Mn2Co3Pt (space group Cmmm) / SevenNet-0 (machine-learned potential) / conventional cell volume (Z = 2) 145.6 Å³
C1 K1 N1 O1 (space group R3m) / hybrid DFT (HSE06) / conventional cell volume (hexagonal axes) 244.9 Å³ / number of formula units Z 3 / volume per atom 20.41 Å³
Au3 Y1 (space group I4/mmm) / DFT (r2SCAN) / conventional cell volume 159.4 Å³ / number of atoms in the cell 8
As1 C2 Mn2 Na6 O14 P1 (space group Pm) / PET-OMat-S (machine-learned potential) / conventional cell volume (Z = 1) 333.6 Å³
B20 Ni21 Sn2 (space group I4/mmm) / DFT (r2SCAN) / conventional cell volume (Z = 2) 743.9 Å³
Y2PI2 (space group P-3m1) / vdW-DF3-opt2 / conventional cell volume (Z = 1) 150.6 Å³ / volume per atom 30.12 Å³
CrMnS2 (space group Imm2) / MACE-MPA-0 (machine-learned potential) / conventional cell volume (16 atoms) 258.1 Å³ / volume per atom 16.13 Å³
Mn2 Ni1 Pd1 Pt2 Ru2 (space group C2/m) / r2SCAN+rVV10 (remark: doubtful) / conventional cell volume (Z = 2) 218.8 Å³
Au2 La1 Li1 Zn2 (space group C2/m) / hybrid DFT (HSE06) / conventional cell volume (Z = 2) 241.7 Å³ / volume per atom 20.14 Å³
Ba1 Ge1 P2 (space group I-42d) / DFT (r2SCAN) / conventional cell volume 415.0 Å³ / number of atoms in the cell 16
Br1 F1 Sn1 (space group Pnma) / B3LYP / conventional cell volume 680.2 Å³ / number of formula units Z 4
Ba2 I12 Sr5 (space group P-3m1) / DFT (r2SCAN) / conventional cell volume 963.3 Å³ / number of atoms in the cell 19 / volume per atom 50.70 Å³